Computed values

Crystal & Symmetry & System & Theory & Remark & Result & measured \\
\hline
LaPS$_4$ & I$\bar{4}$, tetragonal & - & PBEsol & - & lowest Γ-point phonon frequency excluding acoustic modes (imaginary reported as negative) 50.20 cm^-1 & - \\
ZrWSi2 & P-6m2 & - & PET-OMat-S (machine-learned potential) & - & lowest Γ-point phonon frequency excluding acoustic modes (imaginary reported as negative) 137.9 cm^-1 & - \\
tetragonal yttrium dicarbide & - & -1% uniaxial deformation along [001] & PBEsol & - & lowest Γ-point phonon frequency excluding acoustic modes (imaginary reported as negative) 335.7 cm^-1; phonon-limited basal-plane resistivity at 300 K 15.93 μΩ cm; c-axis resistivity due to electron-phonon scattering at 300 K 8.903 μΩ cm; e-ph coupling constant 0.541; mean free path l$_e$ of conduction electrons at 300 K 8.361 nm & unstrained YC2 (I4/mmm): resistivity 88.7 μΩ cm (293 K); unstrained YC2 (tetragonal, I4/mmm): resistivity 89 μΩ cm \\
InAl$_3$Sb$_2$As$_2$ & P$\bar{4}$m2, tetragonal & - & PET-OMAD-S (machine-learned potential) & - & lowest Γ-point phonon frequency excluding acoustic modes (imaginary reported as negative) 53.19 cm^-1; mean κ$_{lat}$ (T = 300 K) 18.48 W/mK; phonon thermal conductivity κ$_{ph}$ in the plane normal to c at 300 K 20.04 W/mK; lattice thermal conductivity parallel to c (300 K) 15.38 W/mK; direction-averaged lattice contribution to the thermal conductivity at 300 K with every element isotopically pure 18.64 W/mK & - \\
wurtzite boron phosphide & P6$_3$mc, hexagonal & at 1.5 gigapascals & GFN1-xTB (tight binding) & - & lowest Γ-point phonon frequency excluding acoustic modes (imaginary reported as negative) 190.8 cm^-1 & - \\
infinite-layer CaCuO$_2$ & - & at 5 gigapascals & PBEsol & - & lowest Γ-point phonon frequency excluding acoustic modes (imaginary reported as negative) 140.4 cm^-1; phonon-limited basal-plane resistivity at 300 K 3.678 μΩ cm; c-axis resistivity due to electron-phonon scattering at 300 K 180.7 μΩ cm; e-ph coupling constant 0.103; mean free path l$_e$ of conduction electrons at 300 K 34.67 nm & - \\
TaTiW$_2$ & P4/mmm, tetragonal & - & PBEsol & - & lowest Γ-point phonon frequency excluding acoustic modes (imaginary reported as negative) 115.9 cm^-1; phonon-limited basal-plane resistivity at 300 K 12.53 μΩ cm; c-axis resistivity due to electron-phonon scattering at 300 K 11.69 μΩ cm; e-ph coupling constant 0.722; mean free path l$_e$ of conduction electrons at 300 K 4.495 nm & - \\
WZrSSe$_3$ & P3m1, trigonal & - & GFN1-xTB (tight binding) & doubtful: it relaxed to a cell whose proportions differ from the given one's by over 8% & lowest Γ-point phonon frequency excluding acoustic modes (imaginary reported as negative) 19.33 cm^-1 & - \\